scandium hafnium tantalum oxide (ScHfTaO₆) in P4₂nm, ε_[100] = +4.5%, uniaxial
functional: r2SCAN+D3(BJ)
mean electronic relative permittivity: 4.677
long-wavelength refractive index (mean over directions): 2.163

rubidium thallium gold iodide (RbTlAu₂I₄) in I222
functional: PET-MAD-S 1.6 (machine-learned potential)
lowest optical phonon at the zone centre (negative if imaginary): 22.29 cm⁻¹